First-principles data

## CdHgZnSe3 (space group Imm2)
DFT-LDA results
unit cell volume: 308.5 Å³
number of formula units Z: 2

## magnesium titanium nitride (Mg₄Ti₅N₉) (space group C2/m)
r2SCAN meta-GGA results
unit cell volume (36 atoms): 348.8 Å³

## cadmium uranium fluoride (Cd₂UF₈) (space group I4̄2m)
r²SCAN+U results
unit cell volume: 324.5 Å³
number of formula units Z: 2
volume per atom: 14.75 Å³

## RbTbP₄O₁₂ (space group P2₁/c)
r2SCAN meta-GGA results
unit cell volume: 967.0 Å³
number of atoms in the cell: 72

## tantalum vanadium carbide (TaVC) (space group P3m1)
r²SCAN+rVV10 results
unit cell volume: 36.84 Å³
number of formula units Z: 1

## calcium carbide (Ca₂C₃) (space group C2/m)
r²SCAN+rVV10 results
unit cell volume: 144.3 Å³
number of formula units Z: 2

## WTi3CN (space group Amm2)
r2SCAN meta-GGA results
unit cell volume: 150.0 Å³
number of formula units Z: 2

## Ge₂SiC (space group P3m1)
DFT-LDA results
unit cell volume: 62.28 Å³
number of formula units Z: 1

## silver copper oxide (AgCuO₂) (space group P2₁/c)
MACE-MPA-0 (machine-learned potential) results
unit cell volume (Z = 2): 98.97 Å³
volume per atom: 12.37 Å³

## Sn₃GeO₈ (space group I4̄2m)
r2SCAN meta-GGA results
unit cell volume: 259.9 Å³
number of formula units Z: 2

## Ba₂SiTeSe₃ (space group P2₁/m)
DFT (PBEsol) results
unit cell volume (14 atoms): 430.8 Å³

## zirconium selenide (ZrSe₂) (space group P3̄m1)
PBE+D3(BJ) results
unit cell volume: 72.95 Å³
number of atoms in the cell: 3

## cobalt oxide (CoO) (space group P4₂/mmc)
DFT (PBEsol) results
unit cell volume (Z = 2): 36.73 Å³

## Mo-Al-Rh compound Mo₂AlRh (space group Cmmm)
HISS results
unit cell volume: 115.4 Å³
number of atoms in the cell: 8

## Ni-Ag-Sn compound Ni₃Ag₃Sn₂ (space group Pm)
r2SCAN meta-GGA results
unit cell volume: 126.9 Å³
number of formula units Z: 1
volume per atom: 15.86 Å³

## Ta-V-W compound TaV₄W₃ (space group Pmmm)
r2SCAN meta-GGA results
unit cell volume (Z = 1): 117.7 Å³

## Zr₃Si₃N₈ (space group R3̄m)
DFT (PBEsol) results
unit cell volume (hexagonal axes): 454.5 Å³
number of formula units Z: 3
volume per atom: 10.82 Å³

## lithium chromium hydride (LiCrH₂) (space group P4/nmm)
r2SCAN meta-GGA results
unit cell volume: 65.84 Å³
number of formula units Z: 2

## K4BaO3 (space group I-4m2)
HSE06 hybrid DFT results
unit cell volume: 373.4 Å³
number of formula units Z: 2
volume per atom: 23.34 Å³

## La-Ir-Ru-Ni compound La₂Ir₂RuNi (space group C2/m)
DFT (PBEsol) results
unit cell volume (Z = 2): 213.2 Å³

## Ca-Mg compound CaMg₂ (space group P6₃/mmc)
PET-MAD-S 1.6 (machine-learned potential) results
unit cell volume (12 atoms): 344.8 Å³

## Cs4PdGe2O7 (space group P-1)
r2SCAN meta-GGA results
unit cell volume (Z = 1): 314.0 Å³
volume per atom: 22.43 Å³

## gold cobalt chloride (AuCoCl₃) (space group Cmc2₁)
PET-OMat-S+D3(BJ) (machine-learned potential) results
unit cell volume (20 atoms): 451.8 Å³

## NaPuF4 (space group P4/mmm)
r2SCAN meta-GGA results
unit cell volume: 86.34 Å³
number of atoms in the cell: 6

## SnGeO₄ (space group Pmn2₁)
DFT (PBE) results
unit cell volume: 132.6 Å³
number of formula units Z: 2
volume per atom: 11.05 Å³

## niobium tungsten sulfide (NbWS₄) (space group P2/m)
rVV10 results
unit cell volume: 116.7 Å³
number of atoms in the cell: 6

## W₃TeO₁₂ (space group P1)
r2SCAN meta-GGA results
unit cell volume (16 atoms): 201.9 Å³

## Cd₃Te₂S (space group P3m1)
r2SCAN meta-GGA results
unit cell volume (Z = 1): 190.3 Å³

## WMo5 (space group P2/m)
DFT (PBEsol) results
unit cell volume (Z = 1): 92.52 Å³
volume per atom: 15.42 Å³

## Nb-W compound NbW₃ (space group Immm)
r2SCAN meta-GGA results
unit cell volume (8 atoms): 130.7 Å³

## Ti₂PdTe₃Se₃ (space group R3)
optB88-vdW results
unit cell volume (hexagonal axes): 695.9 Å³
number of formula units Z: 3

## MgLaNO (space group P4/mmm)
r2SCAN meta-GGA results
unit cell volume (Z = 1): 61.24 Å³